Calculated properties

dysprosium ruthenium phosphide DyRu2P2 (space group No. 139)
functional: r²SCAN
density: 9.15 g/cm^3
decomposition energy (negative if stable): -27 meV atom⁻¹
DOS(EF): 0.37 per eV per atom

intermetallic Ti3Ta3Al2 (space group No. 155)
functional: PBEsol
electronic density of states near the Fermi level (within about 0.2 eV): 1.391 states/eV per atom
Hill shear modulus: 54.17 GPa
Young's modulus E in the Hill approximation: 145.1 GPa
elastic stiffness constant C11: 219.9 GPa
elastic stiffness constant C12: 111.7 GPa
elastic stiffness constant C13: 123.2 GPa

Ta2N2PCl (space group No. 7), +1% biaxial strain parallel to (010)
functional: PET-MAD-S 1.6 (machine-learned potential)
volume per atom: 14 Å^3/atom

intermetallic VRuOs (space group No. 40)
functional: r²SCAN
magnetic moment: 0.3 μB/atom

UAsN (space group No. 129)
functional: r²SCAN
ΔHf: -1.2 eV atom⁻¹

hexagonal InGaO3 (space group No. 194), uniaxial strain ∥ [0001]: +1.6%
functional: PBE+D3(BJ)
calculated direct gap Eg,dir: 1.466 eV
measured: unstrained InGaO3 (β-Ga2O3 type, C2/m): band gap 3.3 eV (approximate)

NaNCO (space group No. 160)
functional: PBEsol
me*: 0.65 m_e

yttrium zirconium oxide Y4Zr3O12 (space group No. 2)
functional: PBE
volume per atom: 13 Å^3/atom

HfNF (space group Fddd)
functional: r²SCAN
density: 9.42 g/cm^3
decomposition energy (negative if stable): 39 meV atom⁻¹
cohesive energy: 6.82 eV atom⁻¹

mercury beryllium fluoride Hg2BeF6 (space group No. 15), (20-1) surface
functional: r2SCAN+rVV10
surface ionization energy (IE) calculated with a semilocal XC functional: 8.76 eV
CBM depth below vacuum (semi-local functional): 6.54 eV

cerium zirconium oxide CeZr2O6 (space group No. 29)
functional: r²SCAN
density: 6.34 g/cm^3
cohesive energy: 7.28 eV atom⁻¹

intermetallic Cs7Rb3Ag2Au8 (space group No. 123), spin polarization neglected
functional: r²SCAN
density: 6.45 g/cm^3
cohesive energy: 2.26 eV atom⁻¹
DOS(EF): 0.03 per eV per atom

zirconium niobium molybdenum nitride ZrNb2MoN4 (space group No. 187)
functional: linear response in PBEsol
electron-phonon coupling constant λ: 0.35

beta-ZrSi (space group Cmcm)
functional: BEEF-vdW
magnetic moment: 0.0 μB/atom

ScGa2YN4 (space group Cmmm)
functional: MACE-MPA-0 (machine-learned potential)
lowest optical-branch frequency at the BZ center (negative for an imaginary mode): -256.6 1/cm

IrSeI (space group No. 198)
functional: optB86b-vdW
volume per atom: 22 Å^3/atom